Computed values

Crystal & Space group & System & Theory & Result \\
\hline
Br4 Gd1 H2 Sc1 & No. 187 & - & r²SCAN+rVV10 & spacing between the uppermost valence band and the next one of like spin 0.51 eV \\
Ge2Se3S & Cm & - & r²SCAN & NLO coefficient d_powder 2.74 pm/V; largest nonlinear optical coefficient d with fundamental and second harmonic polarised in the same direction 4.63 pm/V; Miller δ 0.032 pm/V \\
Li1 P3 Si2 & No. 44 & shear strain of +0.75% between the [001] and [100] directions & SevenNet-l3i5 (machine-learned potential) & frequency of the lowest Γ-point optical mode (negative values denote imaginary frequencies) 99.38 cm⁻¹ \\
Cs2CuH3 & P63/mmc & - & r²SCAN+rVV10 & electric field gradient (EFG) Vzz at copper nuclei 18.4 ×10²¹ V/m²; η of the EFG at Cu 0.00; magnitude of e²qQ/h at the Cu site 98.0 MHz; highest-frequency Cu NQR line 49.0 MHz; electric field gradient (EFG) Vzz at hydrogen nuclei 0.87 ×10²¹ V/m²; η of the EFG at H 0.14 \\